monoclinic MgO₄Te (P2/c), Mg self-interstitial, in equilibrium with the phases into which the crystal would decompose by r2SCAN with HSE06 band edges (remark: further charges may be stable) → formation energy with Fermi level in mid gap 2.21 eV
orthorhombic AlInO₄Zn (Cmcm), Li incorporated on the Zn sublattice, in the growth that favours it most by r2SCAN with HSE06 band edges (remark: further charges may be stable) → formation energy with Fermi level in mid gap 0.75 eV
trigonal Ca₂MgO₃ (P3̄m1), Co incorporated on the Mg sublattice, in the growth that favours it most by r2SCAN with HSE06 band edges → formation energy with Fermi level in mid gap 0.03 eV
monoclinic K₃PaS₆Sn₂ (C2/m), K antisite on the Sn site, in the growth that favours it most by r2SCAN+rVV10 with HSE06 band edges → formation energy with Fermi level in mid gap -0.27 eV
orthorhombic ordered In₀.₅Al₀.₅N (Pna2₁), N self-interstitial, in equilibrium with the phases into which the crystal would decompose by r2SCAN with HSE06 band edges → formation energy with Fermi level in mid gap 3.61 eV
trigonal As₄Ca₃Cu₂Zn₂ (P3̄m1), Li incorporated on the Ca sublattice, site 2c at 0 0 0.27, in the growth that favours it most by r2SCAN with HSE06 band edges → formation energy with Fermi level in mid gap -0.35 eV
tetragonal ordered Hg₀.₂₅Cd₀.₇₅Te (I4̄2m), Te self-interstitial, in the growth that favours it most by r2SCAN+rVV10 with HSE06 band edges → formation energy with Fermi level in mid gap 1.62 eV
MgSe₄Y₂ spinel, Ca incorporated on the Y sublattice, in the growth that favours it most by r2SCAN+rVV10 with HSE06 band edges (remark: further charges may be stable) → formation energy with Fermi level in mid gap 0.74 eV